DFT results

Crystal & Space group & Method & Result \\
\hline
Ta3Si5C8 & P3m1, #156 & DFT-PBEsol & cell volume V 188.1 Å³; number of formula units Z 1; volume per atom 11.76 Å³ \\
Hg8Zn7CrO16 & R-3m, #166 & r2SCANh & cell volume V (hexagonal axes) 1272 Å³; number of formula units Z 3; volume per atom 13.25 Å³ \\
HoRh & Pm-3m, #221 & r2SCAN+D3 & cell volume V (2 atoms) 38.00 Å³; volume per atom 19.00 Å³ \\
Cs2ClBr & P4/mmm & DFT-PBE & cell volume V (4 atoms) 159.0 Å³ \\
HfAu4 & I4/mmm, #139 & AM05 & cell volume V (Z = 2) 175.3 Å³ \\
Y4Sc3Pd4 & Cmc21, #36 & DFT-r2SCAN & cell volume V 1031 Å³; number of atoms in the cell 44 \\
La2Hg6SiGe & Amm2 & HISS & cell volume V (20 atoms) 475.1 Å³ \\
Sc2C & Cmcm, #63 & DFT-r2SCAN & cell volume V (12 atoms) 218.3 Å³ \\
InGa2B2As5 & R3m, #160 & DFT-PBEsol & cell volume V (hexagonal axes) 596.8 Å³; number of formula units Z 3 \\
PbSnO2 & P4/nmm & PET-OMAD-S+D3(BJ) (machine-learned potential) & cell volume V 138.8 Å³; number of atoms in the cell 8 \\
CsPbVSe4 & P21/m, #11 & r2SCAN+rVV10 & cell volume V (Z = 2) 447.0 Å³ \\
Sr2PbSnO6 & P21/c, #14 & DFT-PBEsol & cell volume V 279.2 Å³; number of formula units Z 2 \\
Ag2ZnCl4 & I-4 & DFT-HSE06 & cell volume V 391.5 Å³; number of formula units Z 2; volume per atom 27.96 Å³ \\
VMnFeGa & P-43m, #215 & DFT-PBEsol & cell volume V 183.8 Å³; number of formula units Z 4 \\
V2GaC & R-3m, #166 & DFT-PBEsol & cell volume V (hexagonal axes, 12 atoms) 141.7 Å³; volume per atom 11.81 Å³ \\
YScOSe2 & P4/nmm, #129 & HISS+SOC & cell volume V (Z = 2) 205.4 Å³ \\